Calculated properties

CoSn₈ in P6̄2m
functional: PET-OMat-S (machine-learned potential)
cell volume (Z = 1): 233.0 Å³

MgCdS2 in P3m1
functional: r2SCAN meta-GGA
cell volume: 96.12 Å³
number of formula units Z: 1
volume per atom: 24.03 Å³

BiVO₂F₆ in Amm2
functional: r2SCAN+rVV10
cell volume (20 atoms): 256.8 Å³
volume per atom: 12.84 Å³

WTa₆ in Fmmm
functional: PET-OMat-S (machine-learned potential)
cell volume: 501.6 Å³
number of atoms in the cell: 28

delta-Ni₂Al₃ in P3̄m1
functional: GGA-PBEsol
cell volume: 67.45 Å³
number of atoms in the cell: 5
volume per atom: 13.49 Å³

CaCrOTe2 in C2/m
functional: r2SCAN meta-GGA
cell volume: 434.0 Å³
number of atoms in the cell: 20

Ni5Ga3 in Cmmm
functional: PET-OMAD-S (machine-learned potential)
cell volume (16 atoms): 183.0 Å³

Pb₂ZrSnO₆ in P4/mmm
functional: GGA-PBE
cell volume: 143.5 Å³
number of formula units Z: 1

Na2Se2S in Cmc21
functional: PET-OMat-S+D3(BJ) (machine-learned potential)
cell volume (Z = 4): 455.1 Å³

NiPdBe₂ in P4/mmm
functional: GGA-PBEsol
cell volume: 39.24 Å³
number of atoms in the cell: 4

BeZn₂Se₃ in Imm2
functional: optPBE-vdW
cell volume: 259.7 Å³
number of formula units Z: 2

CaNi₂As₂ in I4/mmm
functional: r2SCAN meta-GGA
cell volume (10 atoms): 163.4 Å³
volume per atom: 16.34 Å³

LaCu₅ in F4̄3m
functional: optB86b-vdW
cell volume (24 atoms): 367.2 Å³

Ga₄In₂PSb₅ in P3m1
functional: SG4
cell volume: 347.1 Å³
number of formula units Z: 1
volume per atom: 28.93 Å³

KBC4O8 in Cmcm
functional: r2SCAN meta-GGA
cell volume: 740.3 Å³
number of formula units Z: 4

ordered CdSe₀.₂₅Te₀.₇₅ in Cm
functional: r2SCAN meta-GGA
cell volume: 538.1 Å³
number of atoms in the cell: 16

HfTe₂ in P6₃/mmc
functional: rev-vdW-DF2
cell volume (6 atoms): 181.4 Å³

InAlB₂Sb₃P in Pmm2
functional: HSE06 hybrid DFT
cell volume: 178.1 Å³
number of formula units Z: 1

V₃Mo₂ in R3̄m
functional: DFT-LDA
cell volume (hexagonal axes): 202.0 Å³
number of formula units Z: 3

Sc₉In₃N₂ in P3̄m1
functional: r2SCAN meta-GGA
cell volume: 270.8 Å³
number of formula units Z: 1

murashkoite (FeP)
functional: GGA-PBEsol
cell volume: 87.47 Å³
number of formula units Z: 4
volume per atom: 10.93 Å³

LiGdCu2F8 in I222
functional: r2SCAN meta-GGA
cell volume: 284.4 Å³
number of atoms in the cell: 24

ordered W₀.₂₅Mo₀.₇₅ in R3̄m
functional: MACE-MPA-0 (machine-learned potential)
cell volume (hexagonal axes, 12 atoms): 189.1 Å³

NdAgGa3 in I4mm
functional: r2SCAN+rVV10
cell volume (Z = 2): 196.8 Å³